Computed values

compound, symmetry, system, method, remark, result
NpPd2Ge2, I4/mmm, -, r2SCAN, -, magnetic moment per atom 0.83 μ_B/atom
In3GaAs3Sb, Amm2, on the lattice of In3GaP3Sb, MACE-MPA-0 (machine-learned potential), -, K0 73 GPa
Li2MgVF6, R3, -, r2SCAN+U, -, E above hull 20 meV/atom; density 3.25 g/cc
Hf2ZrGa, P4/mmm, -, r2SCAN, -, Zr NQCC (absolute value) 10.0 MHz; highest pure quadrupole resonance frequency of zirconium 3.01 MHz; Vzz(Ga) 0.54 ×10²¹ V/m²; gallium electric field gradient (EFG) asymmetry parameter 0.00; Ga NQCC (absolute value) 2.23 MHz; highest pure quadrupole resonance frequency of gallium 1.12 MHz
Li2MgZnN2, R3m, +4.5% shear strain between [11-20] and [1-100], WC, -, theoretical smallest valence-to-conduction band gap at the same k-point 1.321 eV
silver gallium telluride, Ima2, -, mBEEF, doubtful: it includes the strain energy of another functional's geometry, ΔE relative to the P-4m2 configuration 37.80 meV/atom
ScSiTe3, P-31m, -, HSE06 with spin–orbit coupling, -, intrinsic electrical conductivity divided by the relaxation time at 600 K 0.00061 ×10¹⁸ per Ω m s; intrinsic electrical conductivity divided by the relaxation time at 900 K 0.026 ×10¹⁸ per Ω m s
V3Cr5, P4/mmm, -, HSE06, without LO-TO splitting, maximum zone-center phonon frequency (no LO-TO splitting) 385 cm-1
HfPd3, Pm-3m, -, r2SCAN, -, g(EF) 0.13 per eV per atom
Zr2PdAs3, P-4m2, -, r2SCAN+SOC, -, V/N 18.9 A^3/atom
Sc3Ru2Pd, P4/mmm, -, r2SCAN, -, ħω_max 40 meV
palladium disulfide, C2/m, -, r2SCAN+rVV10, -, energy per unit area required to peel a layer from the bulk 28.1 meV/Å²; E_exf per atom 142 meV/atom; monolayer ionization energy 5.72 eV; monolayer electron affinity χ 4.50 eV